First-principles data

Sr3GeO5 (P4/ncc), C_O, at (x, y, z) = (0.08, 0.66, 0.4), Wyckoff 16g by r2SCAN with HSE06 band edges -> (4+/2+) charge transition level above the VBM 1.71 eV, (4+/2+) charge transition level below the CBM 2.91 eV, (2+/+) charge transition level above the VBM 1.90 eV, (2+/+) charge transition level below the CBM 2.73 eV, (-/2-) charge transition level above the VBM 3.33 eV, (-/2-) charge transition level below the CBM 1.30 eV
LaPS (Pnma), Br_S, Wyckoff position 4c at (0.01, 0.25, 0.31) by DD-RSH-CAM -> (+/0) charge transition level above the VBM 0.74 eV, (+/0) charge transition level below the CBM 0.02 eV
trigonal NbLiO3, Co_Nb by r2SCAN with HSE06 band edges (remark: further charges may be stable) -> (+/0) charge transition level above the VBM 1.61 eV, (+/0) charge transition level below the CBM 3.42 eV
Cu2CdGeTe2Se2 (C2), Mg on Cu's site by r2SCAN+rVV10 with HSE06 band edges -> (+/0) charge transition level above the VBM 0.78 eV, (+/0) charge transition level below the CBM 0.01 eV
HgAg2SiS4 (I-42m), v_Ag by HSE06 -> (+/0) charge transition level above the VBM 0.08 eV, (+/0) charge transition level below the CBM 1.45 eV, (0/-) charge transition level above the VBM 0.09 eV, (0/-) charge transition level below the CBM 1.44 eV
GaZn3AgS5 (P1), Sr_Ag, at (0, 0, 0), Wyckoff 1a by HSE06 -> (+/0) charge transition level above the VBM 2.82 eV, (+/0) charge transition level below the CBM 0.04 eV, (0/-) charge transition level above the VBM 2.85 eV, (0/-) charge transition level below the CBM 0.01 eV
SnTiBa2O6 (Fm-3m), K_Ba by DD-RSH-CAM (remark: further charges may be stable) -> (0/-) charge transition level above the VBM 1.15 eV, (0/-) charge transition level below the CBM 4.43 eV
Ca6Bi2AsP (P21/c), Pr on Ca's site, site 4e at 0.25 0.69 0.05 by HSE06 (remark: further charges may be stable; 4f levels left out) -> (+/0) charge transition level above the VBM 1.37 eV, (+/0) charge transition level below the CBM 0.00 eV
hexagonal GeO2, P_Ge–Hf_Ge by PBE0 (remark: the host may rearrange around Hf_Ge–P_Ge(-1)) -> (+/-) charge transition level above the VBM 5.51 eV
amorphous Sc–O (40 at.% Sc and 60 at.% O), Yb_Sc, averaged over sites by HSE06 (remark: this method failed its lab check; a learned potential made the glass) -> (0/-) charge transition level above the VBM 4.60 eV, (0/-) charge transition level below the CBM 0.88 eV
MgBi2O5 (Pbca), H_i by HSE06 (remark: further charges may be stable) -> (+/-) charge transition level above the VBM 1.47 eV, (+/-) charge transition level below the CBM 0.20 eV
WSrO4 (P4/nbm), H_i by r2SCAN with HSE06 band edges -> (+/-) charge transition level above the VBM 4.05 eV, (+/-) charge transition level below the CBM 1.29 eV
ordered inverse spinel SnZn2O4 (P4_122), Al_Sn by HSE06 -> (+/-) charge transition level above the VBM 0.97 eV, (+/-) charge transition level below the CBM 2.35 eV
amorphous La–O (40 at.% La and 60 at.% O), Si_La, averaged over sites by r2SCAN (remark: the same calculation in HSE06 failed its lab check; a learned potential made the glass) -> (+/0) charge transition level above the VBM 3.24 eV, (0/-) charge transition level above the VBM 3.44 eV, (+/-) charge transition level above the VBM 3.34 eV
C6H5Cl2NaO4S (P2_1/c), v_C, 4e (0.42, 0.07, 0.75) by r2SCAN+rVV10 with HSE06 band edges (remark: further charges may be stable) -> (+/0) charge transition level above the VBM 0.38 eV, (+/0) charge transition level below the CBM 4.42 eV
Ti5BaO11 (P2_1/c), C_O, 4e (0.21, 0.57, 0.67) by HSE06 (remark: further charges may be stable) -> (4+/0) charge transition level above the VBM 3.45 eV, (4+/0) charge transition level below the CBM 0.91 eV, (0/2-) charge transition level above the VBM 3.45 eV, (0/2-) charge transition level below the CBM 0.91 eV
amorphous Si–N–O (40 at.% Si, 40 at.% N and 20 at.% O), holes trapped by the film itself, averaged over sites by r2SCAN (remark: the same calculation in HSE06 failed its lab check in oxides; a learned potential made the glass; only 3 of 6 sites gave a value) -> (2+/+) charge transition level above the VBM -1.07 eV, (2+/0) charge transition level above the VBM -0.51 eV
Cd2HgSe2S (Cmc2_1), Ni_Cd by r2SCAN+rVV10 with HSE06 band edges -> (+/0) charge transition level above the VBM 0.27 eV, (+/0) charge transition level below the CBM 0.93 eV
Ge8Te7Se (R3m), N_Te, at (0, 0, 0.27), Wyckoff 3a by HSE06 -> (0/-) charge transition level above the VBM 0.00 eV, (0/-) charge transition level below the CBM 0.62 eV
Ga7AlO12 (P-1), Mg on Al's site by DD-RSH-CAM (remark: further charges may be stable) -> (0/-) charge transition level above the VBM 1.96 eV, (0/-) charge transition level below the CBM 3.99 eV
PdBaTe (I4_1md), F_Te by r2SCAN+rVV10 with HSE06 band edges -> (+/0) charge transition level above the VBM 0.89 eV, (+/0) charge transition level below the CBM 0.18 eV
Y2SrO4 (Cmcm), Y_i by DD-RSH-CAM -> (3+/2+) charge transition level above the VBM 5.62 eV, (3+/2+) charge transition level below the CBM 0.54 eV
ZnGaInO4 (P2/m), v_Zn–Li_Zn, modeled as an ordered alloy by r2SCAN -> (2-/3-) charge transition level above the VBM 0.94 eV
Ga5As3S3 (Pmm2), v_As, Wyckoff position 1c at (0.5, 0, 0.26) by DD-RSH-CAM (remark: further charges may be stable) -> (3+/+) charge transition level above the VBM 0.04 eV, (3+/+) charge transition level below the CBM 1.94 eV, (+/-) charge transition level above the VBM 0.94 eV, (+/-) charge transition level below the CBM 1.04 eV, (-/3-) charge transition level above the VBM 1.73 eV, (-/3-) charge transition level below the CBM 0.25 eV
Ga2SrO4 (P2_1/c), N_O, 4e (0.15, 0.24, 0.08) by HSE06 -> (3+/2+) charge transition level above the VBM 0.38 eV, (3+/2+) charge transition level below the CBM 4.55 eV, (0/-) charge transition level above the VBM 3.04 eV, (0/-) charge transition level below the CBM 1.90 eV
Cs3Pr2PmS6 (C2/m), Pm vacancy by r2SCAN+rVV10 with HSE06 band edges (remark: further charges may be stable; 4f levels left out) -> (3+/+) charge transition level above the VBM 0.62 eV, (3+/+) charge transition level below the CBM 2.38 eV, (+/2-) charge transition level above the VBM 1.28 eV, (+/2-) charge transition level below the CBM 1.72 eV, (2-/3-) charge transition level above the VBM 1.47 eV, (2-/3-) charge transition level below the CBM 1.54 eV
wolframite-type NbScO4 (P2/c), v_Nb by r2SCAN with HSE06 band edges (remark: further charges may be stable) -> (0/-) charge transition level above the VBM 2.17 eV, (0/-) charge transition level below the CBM 2.96 eV, (-/5-) charge transition level above the VBM 2.40 eV, (-/5-) charge transition level below the CBM 2.73 eV
MoW3Se8 (P-6m2), v_Se, 2h position, fractional coordinates 1/3, 2/3, 0.44 by r2SCAN+rVV10 with HSE06 band edges -> (0/-) charge transition level above the VBM 0.89 eV, (0/-) charge transition level below the CBM 0.54 eV
AlAgSiSe4 (I-4), Ti_Al by r2SCAN+rVV10 with HSE06 band edges -> (+/0) charge transition level above the VBM 1.02 eV, (+/0) charge transition level below the CBM 1.91 eV, (0/-) charge transition level above the VBM 2.10 eV, (0/-) charge transition level below the CBM 0.84 eV
alpha-quartz SiO2 (P3221), S on O's site next to Zr on Si's site by PBE0 (remark: some electrons of S_O–Zr_Si(-2) may be the host's own) -> (-/2-) charge transition level above the VBM 7.49 eV
TiZrO4 (P2/c), v_Ti by r2SCAN with HSE06 band edges -> (+/0) charge transition level above the VBM 1.37 eV, (+/0) charge transition level below the CBM 3.37 eV, (0/4-) charge transition level above the VBM 2.10 eV, (0/4-) charge transition level below the CBM 2.64 eV
Si, S_Si–B_Si by HSE06 -> (+/0) charge transition level above the VBM 0.85 eV, (+/0) charge transition level below the CBM 0.30 eV